Computed values

Formula & Symmetry & Method & Resistivity of a square wire of width 8 nm at 300 K [uOhm cm] \\
\hline
Ca₃ZnO & I4/mcm & PBEsol & 61.8 \\